Calculated properties

According to r²SCAN+rVV10, against HSE06's band edges, Br on S's site in Ge4SeS3 (P-1) has a defect's deepest level, from the nearer band edge of 0.28 eV, a Br's donor level below the conduction-band bottom of 0.28 eV and a defect's acceptor level, above the valence-band top of 1.35 eV.
According to r²SCAN, against HSE06's band edges, a Sb atom occupying a Se lattice site in CuGaSeS (I212121) has a defect's deepest level, from the nearer band edge of 0.44 eV.
At the r²SCAN+rVV10, against HSE06's band edges level, interstitial H in Ag2MgGeSe4 (I-4) shows a defect's deepest level, from the nearer band edge of 0.29 eV, a defect's donor level, below the conduction-band bottom of 0.29 eV, a defect's acceptor level, above the valence-band top of 1.29 eV and a formation energy of interstitial H⁺ at the valence-band top of 0.64 eV.